Computed values

We ran DFT-r2SCAN on NiAs-type SnAu (+1.5% [0001] uniaxial strain, lateral dimensions fixed) and found that its mean distance to the nearest neighbour is 2.862 Å, its shortest distance from Au to its first shell of neighbours is 2.834 Å and its longest distance from Au to its first shell of neighbours is 2.890 Å.
When SnHgSeTe (space group Amm2, No. 38) (same cell size and shape as PbSnSeTe) is calculated with r²SCAN+rVV10, the mean distance to the nearest neighbour is 2.799 Å and the mean distance from the Hg site to its 5 nearest neighbours is 3.098 Å.
We ran DFT-r2SCAN on InNb8(1 0 0) (space group I4/mmm, No. 139) (19.7 Å slab) and found that its mean distance to the nearest neighbour is 2.793 Å, its distance between the film's outermost nuclei is 18.12 Å and its shortest distance between two atoms is 2.632 Å.
When Au5AgP (space group P4/mmm, No. 123) (same cell size and shape as MgAu5P) is calculated with DFT-PBEsol, the mean distance to the nearest neighbour is 2.658 Å and the mean distance from the Ag site to its 12 nearest neighbours is 2.903 Å.
We ran DFT-PBEsol on Ti2CuAl3 (space group P63/mmc) (+1.2% shear strain between [11-20] and [0001]) and found that its mean distance to the nearest neighbour is 2.575 Å, its shortest distance from Ti to its first shell of neighbours is 2.798 Å and its longest distance from Ti to its first shell of neighbours is 3.181 Å.
We ran DFT-r2SCAN on Co4Rh(10-11) (space group R-3m, No. 166) (6.6 Å slab) and found that its mean distance to the nearest neighbour is 2.417 Å, its distance between the film's outermost nuclei is 5.820 Å and its shortest distance between two atoms is 2.372 Å.
When ordered CdSnS0.5Te1.5 (space group P4mm, No. 99) (same cell size and shape as Pb2Sn2STe3) is calculated with DFT-r2SCAN, the mean distance to the nearest neighbour is 2.866 Å and the mean distance from the Cd site to its 6 nearest neighbours is 3.222 Å.
We ran DFT-PBEsol on a (1 0 0) slab of gadolinium(III) telluride (Gd2Te3) (space group Pnma, No. 62) (17.9 Å slab) and found that its mean distance to the nearest neighbour is 3.042 Å, its distance between the film's outermost nuclei is 17.62 Å and its shortest distance between two atoms is 2.937 Å.
When ZnRu5Ta4(1 1 0) (space group P4/mmm, No. 123) (6.7 Å slab) is calculated with DFT-r2SCAN, the mean distance to the nearest neighbour is 2.607 Å, the distance between the film's outermost nuclei is 4.935 Å and the shortest distance between two atoms is 2.538 Å.
We ran DFT-r2SCAN on MnP-type MoAs (space group Pnma) (+6.75% shear strain between [001] and [010]) and found that its mean distance to the nearest neighbour is 2.537 Å, its shortest distance from Mo to its first shell of neighbours is 2.537 Å and its longest distance from Mo to its first shell of neighbours is 2.688 Å.
We ran DFT-r2SCAN on Sc2Ni6B (space group Fm-3m) (+2.4% uniaxial strain along [110], other dimensions held) and found that its mean distance to the nearest neighbour is 2.127 Å, its shortest distance from Sc to its first shell of neighbours is 2.658 Å and its longest distance from Sc to its first shell of neighbours is 2.720 Å.
When the (11-20) surface of Zr2PtPdGa2 (space group P-6m2) (11.2 Å film) is calculated with DFT-r2SCAN, the mean distance to the nearest neighbour is 2.660 Å, the distance between the film's outermost nuclei is 9.431 Å and the shortest distance between two atoms is 2.525 Å.
When ordered In0.25Al0.75As0.5Sb0.5(11-20) (space group P3m1, No. 156) (4.2 Å slab) is calculated with DFT-HSE06, the mean distance to the nearest neighbour is 2.510 Å, the distance between the film's outermost nuclei is 3.224 Å and the shortest distance between two atoms is 2.393 Å.
We ran DFT-r2SCAN on SnNiCoZr(1 1 0) (space group F-43m, No. 216) (8.8 Å slab) and found that its mean distance to the nearest neighbour is 2.561 Å, its distance between the film's outermost nuclei is 6.841 Å and its shortest distance between two atoms is 2.496 Å.
We ran DFT-HSE06 on rhombohedral barium bismuthate (space group R-3, No. 148) ([0001]–[11-20] shear strain: +1.2%) (remark: doubtful: the cells may differ in a second way, such as a distortion that only some of them made, so their differences needn't come from the stated change) and found that its mean distance to the nearest neighbour is 2.246 Å, its shortest distance from Ba to its first shell of neighbours is 2.685 Å and its longest distance from Ba to its first shell of neighbours is 2.793 Å.
When monoclinic hafnium oxide (space group P2_1/c, No. 14) ([100]–[010] shear strain: +4.5%) is calculated with DFT-r2SCAN, the mean distance to the nearest neighbour is 2.066 Å, the shortest distance from O to its first shell of neighbours is 2.008 Å and the longest distance from O to its first shell of neighbours is 2.298 Å.
When LiSrP (space group P6_3/mmc, No. 194) (same cell size and shape as SrLiAs) is calculated with DFT-PBEsol, the mean distance to the nearest neighbour is 2.808 Å and the mean distance from the P site to its 3 nearest neighbours is 2.577 Å.
When Hf4AuSiC2 (space group P-6m2) (on the lattice of Ta4AuSiC2) is calculated with DFT-r2SCAN, the mean distance to the nearest neighbour is 2.344 Å and the mean distance from the Hf site to its 3 nearest neighbours is 2.223 Å.
We ran DFT-r2SCAN on LaB4C4 (space group P-6m2, No. 187) ((0001) plane strained biaxially by +2.4%, remaining dimensions unchanged) and found that its mean distance to the nearest neighbour is 1.721 Å, its shortest distance from C to its first shell of neighbours is 1.568 Å and its longest distance from C to its first shell of neighbours is 1.605 Å.
We ran DFT-r2SCAN on Zn3Ru(1 0 0) (space group I4/mmm, No. 139) (3.7 Å slab) and found that its mean distance to the nearest neighbour is 2.481 Å, its distance between the film's outermost nuclei is 4.197 Å and its shortest distance between two atoms is 2.434 Å.
We ran DFT-r2SCAN on B3N2As(1 0 0) (space group I-4m2, No. 119) (4.2 Å slab) and found that its mean distance to the nearest neighbour is 1.612 Å, its distance between the film's outermost nuclei is 3.852 Å and its shortest distance between two atoms is 1.476 Å.
We ran DFT-r2SCAN on ordered Sr0.5Ca0.5CuAs (space group P-3m1, No. 164) (+1.5% [0001] uniaxial strain, lateral dimensions fixed) and found that its mean distance to the nearest neighbour is 2.685 Å, its shortest distance from Ca to its first shell of neighbours is 3.129 Å and its longest distance from Ca to its first shell of neighbours is 3.149 Å.
We ran DFT-r2SCAN on Al2Y6C (space group Fm-3m, No. 225) (same cell size and shape as Y6Al2O) and found that its mean distance to the nearest neighbour is 2.589 Å and its mean distance from the C site to its 6 nearest neighbours is 2.362 Å.
We ran DFT-PBEsol on Fe2SrP2(1 0 1) (space group I4/mmm, No. 139) (7.1 Å slab) and found that its mean distance to the nearest neighbour is 2.352 Å, its distance between the film's outermost nuclei is 6.078 Å and its shortest distance between two atoms is 2.146 Å.